formula, symmetry, theory, result
RbOH·H₂O, "Cmc2₁, orthorhombic", r²SCAN, "rms displacement at 298 K (Rb, a) 0.154 Å; rms displacement at 298 K (Rb, b) 0.159 Å; rms displacement at 298 K (Rb, c) 0.150 Å; rms displacement at 298 K (O, a) 0.156 Å; rms displacement at 298 K (O, b) 0.176 Å; rms displacement at 298 K (O, c) 0.180 Å"
CoCrF6, P-1, r2SCAN+U, "rms displacement at 298 K (Co, a) 0.075 Å; rms displacement at 298 K (Co, b) 0.074 Å; rms displacement at 298 K (Co, c) 0.069 Å; rms displacement at 298 K (Cr, a) 0.073 Å; rms displacement at 298 K (Cr, b) 0.072 Å; rms displacement at 298 K (Cr, c) 0.068 Å"
Cu₂ZnO₃, "Pmmn, orthorhombic", r²SCAN, "rms displacement at 298 K (Cu, a) 0.069 Å; rms displacement at 298 K (Cu, b) 0.082 Å; rms displacement at 298 K (Cu, c) 0.104 Å; rms displacement at 298 K (Zn, a) 0.078 Å; rms displacement at 298 K (Zn, b) 0.103 Å; rms displacement at 298 K (Zn, c) 0.101 Å"
NiCo5O12, P-1, r2SCAN+U+rVV10, "rms displacement at 298 K (O, a) 0.070 Å; rms displacement at 298 K (O, b) 0.070 Å; rms displacement at 298 K (O, c) 0.088 Å"
Sn₃Te₄, "R3̄m, rhombohedral", r2SCAN+rVV10, "rms displacement at 298 K (Sn, c) 0.137 Å; rms displacement at 298 K (Sn, perpendicular to c) 0.126 Å; rms displacement at 298 K (Te, c) 0.121 Å; rms displacement at 298 K (Te, perpendicular to c) 0.123 Å"
La₂Ag₂O₂TeSe, "P4mm, tetragonal", r²SCAN, "rms displacement at 298 K (Te, c) 0.097 Å; rms displacement at 298 K (Te, perpendicular to c) 0.099 Å; rms displacement at 298 K (Se, c) 0.097 Å; rms displacement at 298 K (Se, perpendicular to c) 0.102 Å"
413 MAX phase AlTi₄N₃, -, r²SCAN, "rms displacement at 298 K (Al, c) 0.060 Å; rms displacement at 298 K (Al, perpendicular to c) 0.083 Å; rms displacement at 298 K (Ti, c) 0.052 Å; rms displacement at 298 K (Ti, perpendicular to c) 0.053 Å; rms displacement at 298 K (N, c) 0.058 Å; rms displacement at 298 K (N, perpendicular to c) 0.056 Å"
MnFe2Sn3, Cmmm, r²SCAN, "rms displacement at 298 K (Mn, a) 0.069 Å; rms displacement at 298 K (Mn, b) 0.074 Å; rms displacement at 298 K (Mn, c) 0.081 Å; rms displacement at 298 K (Fe, a) 0.079 Å; rms displacement at 298 K (Fe, b) 0.072 Å; rms displacement at 298 K (Fe, c) 0.075 Å"